First-principles data

At the DFT (PBEsol) level, Cs$_{5}$AuO$_{2}$Te [P4/mmm, no. 123] (+1.5% strain applied along the [001] axis) shows an optical absorption threshold at 10 per micron of 2.570 eV, a reflectance R at λ = 589 nm of 16.30 %, an optical constant n at 589 nm of 2.352, an optical extinction coefficient at a wavelength of 589 nm of 0.058, an optical constant n at 193 nm of 1.572 and an optical extinction coefficient at a wavelength of 193 nm of 1.022.
At the DFT (PBEsol) level, Ba2Ga2O5 [Ima2] (on the lattice of Ba2In2O5) shows an optical absorption threshold at 10 per micron of 3.426 eV, a reflectance R at λ = 589 nm of 14.63 %, an optical constant n at 589 nm of 2.178, an optical extinction coefficient at a wavelength of 589 nm of 0.325, an optical constant n at 193 nm of 2.098 and an optical extinction coefficient at a wavelength of 193 nm of 0.909.